Simulation summary

Q: What does r2SCAN give for CrBaTeO6 (C2)?
A: The elastic constant C46 is -22.4 GPa.